Fe14GaGe (Cmmm), (110) surface, ending in 4 Fe over Fe3Ge
functional: r2SCAN
work function: 3.9 eV

monoclinic Mg3Sc4S8 (C2/m, no. 12)
functional: r2SCAN
nearest neighbours (Sc–S): 2.57 Å
nearest neighbours (Mg–S): 2.58 Å

monoclinic CsIn(HPO4)2 (P2_1/c, no. 14)
functional: r2SCAN
energy above hull: 0.0 meV/atom
cohesive energy: 4.77 eV/atom
density: 4.01 g/cm³

ScTiAu6 (Pmm2)
functional: r2SCAN
elastic constant (C11): 233 GPa
elastic constant (C12): 108 GPa
elastic constant (C13): 101 GPa
elastic constant (C22): 188 GPa
elastic constant (C23): 129 GPa
elastic constant (C33): 242 GPa

triclinic NpPuO6 (P-1, no. 2)
functional: HSE06
computed least direct gap: 2.54 eV

triclinic SrBi6O4(PO4)4 (P-1, no. 2), O-site N, Wyckoff position 2i (0.32, 0.91, 0.9)
functional: HSE06
remark: further charges may be stable
transition level above valence band (+3/-1): 1.65 eV
transition level below conduction band (+3/-1): 3.28 eV

Cs2LiYI6 (Fm-3m), -1% uniaxial strain along [110]
functional: HSE06
volume: 43 Å³ per atom

Cs3MnO4 (I-42m), on the lattice of Cs3ReO4
functional: PBEsol+U
largest spin moment on one atom: 1.824 μB